Calculated properties

When tetragonal RbKO (No. 131) is calculated with MS-B86bl, the unit-cell volume (Z = 2) is 155.2 Å³ and the volume per atom is 25.86 Å³.
When Cs3Ni2O4 (F222) is calculated with PBE+U, the unit-cell volume (Z = 8) is 1413 Å³ and the volume per atom is 19.62 Å³.
When Cu3CdMn4O12 (Im-3) is calculated with r²SCAN, the unit-cell volume is 370.4 Å³ and the number of formula units Z is 2.
When SrHf3O6 (P4/mmm) is calculated with PBEsol, the unit-cell volume (Z = 1) is 134.3 Å³.